Simulation summary

HSE06 + SOC run on Hg0.5625Cd0.1875Mg0.25Se/Hg0.375Cd0.4375Mg0.1875S0.625Te0.375 on GaSb(001) finished: electron barrier from the first layer into the second = 0.317 eV, hole barrier from the first layer into the second = -0.187 eV, calculated first layer's gap = 0.846 eV, calculated second layer's gap = 0.975 eV
r2SCAN run on KAuO2 [Cmcm, #63], under biaxial strain of +1.5% in the (001) plane finished: lowest optical phonon at the zone centre (negative if imaginary) = 87.13 cm⁻¹, mean electronic relative permittivity = 3.418, long-wavelength refractive index (mean over directions) = 1.849
PET-OMat-S (machine-learned potential) run on TiMoNiAl5 [Pmm2] finished: lowest optical phonon at the zone centre (negative if imaginary) = 132.1 cm⁻¹
r2SCAN run on Sc3Ru2Cu [P4/mmm, #123] finished: absorption of a small sphere in water (400 to 700 nm) = 17 μm²/μm³, absorption of a small sphere in water (700 to 1350 nm) = 6.8 μm²/μm³
r2SCAN run on Ca3Au8Al3 [C2/m, #12] finished: elastic constant (C46) = 2.8 GPa
r²SCAN+U run on TaV3O4(PO4)4 [P4, #75], temperature: 300 finished: lattice thermal conductivity along c at 300 K by the Boltzmann equation in r2SCAN+U = 3.31 W/(m K)
r²SCAN+rVV10 with HSE06 band edges run on Ni3Sn4(001) (C2/m) on PbClF(001) (P4/nmm) (remark: this method failed a lab check: a barrier's change between two metals on one substrate) finished: hole barrier = 2.89 eV
r2SCAN run on WNiP2 [P63/mmc, #194] finished: states at Fermi level with spin-orbit coupling = 0.24 per eV per atom, cohesive energy with spin-orbit coupling = 5.22 eV/atom
r²SCAN+rVV10 run on Tm3Sb [P42/n, #86] finished: formation energy = -0.69 eV per atom
r2SCAN run on Zr2CuSi4 [Cmcm] finished: formation energy = -0.60 eV per atom
r2SCAN run on Y2Co2Ga [Cmmm] finished: states at the Fermi level = 0.42 per eV per atom
r2SCAN run on Rb2GdDyO4 [P-3m1, #164] finished: nearest neighbours (Dy–O) = 2.32 Å, nearest neighbours (Gd–O) = 2.34 Å, nearest neighbours (Rb–O) = 2.92 Å
r2SCAN run on Fe2CoPd3 [Cmmm, #65] finished: reflectance (450 nm) = 59 %, reflectance (550 nm) = 62 %, reflectance (633 nm) = 63 %, reflectance (650 nm) = 63 %
r2SCAN run on Ag2PdSnF8 [P-1] finished: electronic permittivity = 3.05, ionic permittivity = 3.22, refractive index = 1.75, birefringence = 0.326, reflectance below the gap = 0.074, electronic polarisability = 17.6 Å³ per formula unit
evGW0 run on Ag2SiS3 [P21/c] finished: calculated band gap = 2.79 eV
r2SCAN run on NiAs-type CrSb [P63/mmc] finished: states at the Fermi level = 0.40 per eV per atom